| Formula | Symmetry | Theory | Result |
|---|---|---|---|
| Mg4Mo3WN8 | Imm2 | r2SCAN meta-GGA | conventional cell volume (32 atoms) 309.3 Å³ |
| copper antimony disulphide | P3m1, No. 156 | r2SCAN meta-GGA | unit-cell volume (4 atoms) 82.32 Å³ |